First-principles data

Calculations on MnAu6Ag2 [C2/m, no. 12] with GGA-PBEsol yield a net magnetic moment of 4.24 μB per formula unit.
Calculations on vanadium(III) chloride (VCl3) [R-3, no. 148] with PBE+D3(BJ) yield a net magnetic moment of 2.0 μB per formula unit.
Calculations on FeCo3Ni2 [C2/m, no. 12] with r²SCAN (remark: another spin order may be lower) yield a net magnetic moment of 9.52 μB per formula unit.
Calculations on Gd10C4Cl17 [P-1, no. 2] with r2SCAN+rVV10 yield a net magnetic moment of 0.00 μB per formula unit.
With revTPSS, we obtain for Nb3Au [Pm-3n] a net magnetic moment of 0.00 μB per formula unit.
With r2SCAN+rVV10, we obtain for AlGeTe3 [R-3, no. 148] a net magnetic moment of 0.00 μB per formula unit.
Calculations on EuSnN2 [P3m1, no. 156] with r2SCAN+rVV10 (remark: another spin order may be lower) yield a net magnetic moment of 6.64 μB per formula unit.
With r²SCAN, we obtain for MnInF6 [R-3m] (remark: another spin order may be lower) a net magnetic moment of 2.17 μB per formula unit.
Calculations on BeAl2ThN4 [I-42m] with r²SCAN yield a net magnetic moment of 0.00 μB per formula unit.
With r²SCAN, we obtain for NaHfIrSn [F-43m] a net magnetic moment of 0.00 μB per formula unit.
With r²SCAN, we obtain for Zr5NiGe3 [P6_3/mcm, no. 193] a net magnetic moment of 0.00 μB per formula unit.
Calculations on La8Rh3Ir2 [C2/m, no. 12] with r²SCAN yield a net magnetic moment of 0.43 μB per formula unit.
With GGA-PBE, we obtain for ZrCrMnOs [I-4m2, no. 119] a net magnetic moment of 0.00 μB per formula unit.
With vdW-DF-cx, we obtain for BaCrPO6 [P312, no. 149] (remark: another spin order may be lower) a net magnetic moment of 1.00 μB per formula unit.
With r2SCAN+U, we obtain for NiHf2O6 [P-1, no. 2] a net magnetic moment of 0.00 μB per formula unit.
With r²SCAN, we obtain for ReOs2GaGe4 [Pnn2, no. 34] a net magnetic moment of 0.00 μB per formula unit.
With GGA-PBEsol, we obtain for gadolinium orthogallate (GdGaO3) [C2/m, no. 12] (remark: another spin order may be lower) a net magnetic moment of 7.0 μB per formula unit.
With LDA+SOC, we obtain for HfFeBC [P4/nmm] (remark: not the ground state) a net magnetic moment of 1.12 μB per formula unit.
With GGA-PBEsol, we obtain for Ca2MnAg3Ge4 [C222, no. 21] (remark: another spin order may be lower) a net magnetic moment of 2.84 μB per formula unit.
With optB86b-vdW, we obtain for cubic perovskite barium iridate a net magnetic moment of 0.00 μB per formula unit.
Calculations on Rb2Co3Ni6In6Sn5 [R3m] with r2SCAN+rVV10 (remark: the magnetic order is undecided) yield a net magnetic moment of 3.62 μB per formula unit.
With r²SCAN, we obtain for La3Mg4Si4 [Immm, no. 71] a net magnetic moment of 1.0 μB per formula unit.
With r²SCAN, we obtain for PdAuSb4 [P2/m, no. 10] a net magnetic moment of 0.00 μB per formula unit.
Calculations on InAl3Te6 [Cm] with r²SCAN yield a net magnetic moment of 0.00 μB per formula unit.
With r²SCAN, we obtain for Mn2Co3Ni3 [Pmm2, no. 25] (remark: doubtful: it relaxed to a cell whose proportions differ from the given one's by over 8%; another spin order may be lower) a net magnetic moment of 14.61 μB per formula unit.
Calculations on Zr2NiP [P2_1/m, no. 11] with r²SCAN yield a net magnetic moment of 0.00 μB per formula unit.
With r2SCAN+rVV10, we obtain for NbReO5Cl2 [Cm, no. 8] a net magnetic moment of 0.00 μB per formula unit.
Calculations on CaGa2Bi2 [R-3m] with r²SCAN yield a net magnetic moment of 0.00 μB per formula unit.
With r²SCAN, we obtain for BaAl2C2 [P-3m1] a net magnetic moment of 0.00 μB per formula unit.
With r²SCAN, we obtain for VSi [Pnma] a net magnetic moment of 0.00 μB per formula unit.
Calculations on Cs2Cd2S3 [C2/m] with HSE06 yield a net magnetic moment of 0.00 μB per formula unit.
With r²SCAN, we obtain for yttrium fluorosulfide (YSF) [P-62m, no. 189] a net magnetic moment of 0.00 μB per formula unit.